Simulation summary

According to r2SCAN+U and HSE06, Fe2SiO4 [Pnma] has a vibrational frequency with the highest IR intensity of 870 cm^-1, a band strength A of the most intense IR absorption of 803 km/mol, a ΣI_IR of 4351 km/mol and a maximum polar-mode LO frequency ω_LO of 1020 cm^-1.
At the r2SCAN+U and HSE06 level, MnFe3O5 [Cmcm] shows a vibrational frequency with the highest IR intensity of 299 cm^-1, a band strength A of the most intense IR absorption of 1780 km/mol, a ΣI_IR of 7886 km/mol and a maximum polar-mode LO frequency ω_LO of 647 cm^-1.
At the r2SCAN+rVV10 and r2SCAN level, tetragonal TlInSe2 shows a vibrational frequency with the highest IR intensity of 176 cm^-1, a band strength A of the most intense IR absorption of 327 km/mol, a ΣI_IR of 799 km/mol and a maximum polar-mode LO frequency ω_LO of 219 cm^-1.
At the r2SCAN+rVV10 and r2SCAN level, RbSm2CuSe4 [Cmcm] shows a vibrational frequency with the highest IR intensity of 167 cm^-1, a band strength A of the most intense IR absorption of 435 km/mol, a ΣI_IR of 1761 km/mol and a maximum polar-mode LO frequency ω_LO of 216 cm^-1.
At the r²SCAN level, shannonite (Pb2O(CO3)) shows a vibrational frequency with the highest IR intensity of 1396 cm^-1, a band strength A of the most intense IR absorption of 1183 km/mol, a ΣI_IR of 5220 km/mol and a maximum polar-mode LO frequency ω_LO of 1503 cm^-1.
According to r²SCAN, YOF [P2_1/c] has a vibrational frequency with the highest IR intensity of 355 cm^-1, a band strength A of the most intense IR absorption of 515 km/mol, a ΣI_IR of 1720 km/mol and a maximum polar-mode LO frequency ω_LO of 636 cm^-1.
At the r²SCAN level, Ca3In2Si3O12 [Ia-3d] shows a vibrational frequency with the highest IR intensity of 827 cm^-1, a band strength A of the most intense IR absorption of 4442 km/mol, a ΣI_IR of 14141 km/mol and a maximum polar-mode LO frequency ω_LO of 978 cm^-1.
At the r2SCAN+rVV10 and HSE06 level, TlCu(CO3)(OH) [P6_3/m] shows a vibrational frequency with the highest IR intensity of 1359 cm^-1, a band strength A of the most intense IR absorption of 1857 km/mol, a ΣI_IR of 5166 km/mol and a maximum polar-mode LO frequency ω_LO of 3765 cm^-1.